ThOI2 in Cm, monoclinic was studied in MACE-MPA-0+D3(BJ) (machine-learned potential), where its unit cell volume (8 atoms) equals 226.9 Å³. In2SbBi in P4mm was studied in PBE+D3(BJ), where its cell volume (Z = 3) equals 341.5 Å³ and its volume per atom equals 28.46 Å³. Within rVV10, Ca4AgAs in P2/m is found to have a unit-cell volume (6 atoms) of 204.7 Å³ and a volume per atom of 34.11 Å³. Within DFT-PBEsol, In2GeSTe2 in P3m1, trigonal is found to have a volume of the conventional unit cell (6 atoms) of 153.4 Å³. Zn3Au9Mg2 in C222, orthorhombic was studied in DFT-r2SCAN, where its cell volume V equals 494.2 Å³, its number of atoms in the cell equals 28 and its volume per atom equals 17.65 Å³. WTi4C5 in R-3m, rhombohedral was studied in DFT-PBE, where its unit cell volume (hexagonal axes, 30 atoms) equals 306.4 Å³ and its volume per atom equals 10.21 Å³. MoRe3O12 in Im-3m, cubic was studied in DFT (LDA), where its unit cell volume (Z = 2) equals 423.3 Å³. Sc8TeS3 in I4mm, tetragonal was studied in DFT-PBEsol, where its unit cell volume equals 505.3 Å³ and its number of formula units Z equals 2. ordered MoAs0.5P0.5 in P-6m2, hexagonal was studied in MACE-MPA-0 (machine-learned potential), where its conventional cell volume equals 59.68 Å³, its number of atoms in the cell equals 4 and its volume per atom equals 14.92 Å³. Within DFT-r2SCAN, Mn2YBaO6 in Fm-3m, cubic is found to have a cell volume V (Z = 4) of 459.6 Å³. Within rVV10, NiSe2 in P-3m1, trigonal is found to have a cell volume V of 57.00 Å³ and a number of atoms in the cell of 3. RuAl2 in Fm-3m was studied in DFT-HSE06, where its volume of the conventional unit cell (12 atoms) equals 195.5 Å³. Within DFT (LDA), BaSiBi2 in Cmcm, orthorhombic is found to have a unit cell volume (16 atoms) of 475.0 Å³. Within mBEEF, NaAsTe2 in R-3m, rhombohedral is found to have a unit cell volume (hexagonal axes, 12 atoms) of 336.8 Å³. CrNi2S4 in P-1 was studied in SevenNet-0 (machine-learned potential) (remark: not the ground state), where its conventional cell volume (7 atoms) equals 105.3 Å³ and its volume per atom equals 15.04 Å³. InBiSrCl6 in P-31c, trigonal was studied in r²SCAN+rVV10, where its volume of the unit cell equals 592.4 Å³, its number of formula units Z equals 2 and its volume per atom equals 32.91 Å³. Au2Sr in Fd-3m, cubic was studied in DFT-PBEsol, where its volume of the conventional unit cell (Z = 8) equals 531.5 Å³ and its volume per atom equals 22.15 Å³. Within DFT-r2SCAN, Ca2NaAsTe4 in Cm, monoclinic is found to have a volume of the unit cell of 490.7 Å³ and a number of atoms in the cell of 16. CoNiBa2N2 in Pmmm, orthorhombic was studied in DFT-r2SCAN, where its conventional cell volume (6 atoms) equals 112.4 Å³ and its volume per atom equals 18.73 Å³. CeLi2CsCl6 in R-3, rhombohedral was studied in DFT-r2SCAN, where its conventional cell volume (hexagonal axes, 30 atoms) equals 979.3 Å³. Within DFT-r2SCAN, ZrHf2Te3H6 in Cm, monoclinic is found to have a unit cell volume (24 atoms) of 335.1 Å³. Within DFT-r2SCAN, Fr3CsAt4 in Im-3m is found to have a unit cell volume (16 atoms) of 872.5 Å³. Within DFT-r2SCAN, Li10Mg9Ta4O24 in P1 is found to have a cell volume (Z = 1) of 444.1 Å³. Within DFT-r2SCAN, LaNi2Si2 in P4/nmm is found to have a unit cell volume of 160.8 Å³, a number of atoms in the cell of 10 and a volume per atom of 16.08 Å³. PdSrP in P63/mmc, hexagonal was studied in r²SCAN+SOC, where its unit cell volume equals 132.3 Å³ and its number of atoms in the cell equals 6. Within DFT-r2SCAN, PtIrW2 in Pmm2, orthorhombic is found to have a unit-cell volume (4 atoms) of 60.14 Å³ and a volume per atom of 15.03 Å³. rhombohedral perovskite CuLaO3 was studied in LDA+U, where its unit cell volume (hexagonal axes) equals 328.1 Å³ and its number of formula units Z equals 6. Within PBE+U, Fe3BiNa4O8 in R-3m, rhombohedral is found to have a volume of the unit cell (hexagonal axes) of 584.6 Å³ and a number of atoms in the cell of 48. Ir2NiV3 in C2/m, monoclinic was studied in DFT-r2SCAN, where its unit cell volume (Z = 2) equals 156.7 Å³. NiS2 in Pnnm, orthorhombic was studied in r²SCAN+rVV10, where its cell volume V equals 88.50 Å³ and its number of formula units Z equals 2. Ru3MnCu3CaO12 in R-3, rhombohedral was studied in r²SCAN+U, where its unit cell volume (hexagonal axes) equals 613.2 Å³, its number of atoms in the cell equals 60 and its volume per atom equals 10.22 Å³. rock-salt LaSe was studied in DFT-r2SCAN, where its unit cell volume (8 atoms) equals 227.8 Å³.